Formula	Space group	Method	Result
ScHf3C2Se2	P3m1, No. 156	DFT-r2SCAN	E_above_hull 62 meV/atom; E_coh per atom 6.76 eV atom⁻¹; total density of states (TDOS) at E_F 0.32 per eV per atom; bare electronic specific heat coefficient γ 6.08 mJ/(mol K²); calculated density 9.92 g/cc; formation energy per atom including spin-orbit coupling -1.332 eV atom⁻¹
Sc3AlO	Cmmm, No. 65	DFT-r2SCAN	E_above_hull 45 meV/atom; E_coh per atom 5.22 eV atom⁻¹; total density of states (TDOS) at E_F 0.49 per eV per atom; bare electronic specific heat coefficient γ 5.80 mJ/(mol K²); calculated density 3.48 g/cc
Sr2Cu4Sn3Ge	P-4m2	DFT-r2SCAN	E_above_hull 51 meV/atom; E_coh per atom 3.61 eV atom⁻¹; total density of states (TDOS) at E_F 0.39 per eV per atom; bare electronic specific heat coefficient γ 9.1 mJ/(mol K²); calculated density 6.71 g/cc; formation energy per atom including spin-orbit coupling -0.331 eV atom⁻¹
Ba4AgIn	P4/mmm, No. 123	DFT-r2SCAN	E_above_hull 38 meV/atom; E_coh per atom 2.52 eV atom⁻¹; total density of states (TDOS) at E_F 0.76 per eV per atom; bare electronic specific heat coefficient γ 10.74 mJ/(mol K²); calculated density 4.59 g/cc